{"compound": "ZnPd2Cu", "space_group": "Fm-3m", "method": "HISS+SOC", "unit cell volume (Z = 4) [Å³]": 219.2}
{"compound": "Na2La2Ti2GeO10", "space_group": "I4/mmm", "method": "r²SCAN", "unit cell volume (34 atoms) [Å³]": 413.8, "volume per atom [Å³]": 12.17}
{"compound": "KCr2F6", "space_group": "Fm-3m", "method": "r²SCAN", "conventional cell volume (Z = 4) [Å³]": 501.1, "volume per atom [Å³]": 13.92}
{"compound": "Gd25Rh53", "space_group": "P-3m1", "method": "r²SCAN", "volume of the unit cell [Å³]": 1378, "number of formula units Z": 1}
{"compound": "GaIn2N3", "space_group": "P3m1", "method": "PET-OMAD-S (machine-learned potential)", "unit cell volume (12 atoms) [Å³]": 169.8}
{"compound": "AuNiIn", "space_group": "F-43m", "method": "rSCAN", "unit-cell volume [Å³]": 231.2, "number of formula units Z": 4, "volume per atom [Å³]": 19.27}
{"compound": "ScTaO4 (scandium orthotantalate)", "space_group": "P-4m2", "method": "MACE-MPA-0 (machine-learned potential)", "unit cell volume (Z = 1) [Å³]": 64.60}
{"compound": "Zr3Pd4Bi2As2", "space_group": "I-42m", "method": "PET-OMAD-S (machine-learned potential)", "unit cell volume [Å³]": 478.3, "number of atoms in the cell": 22}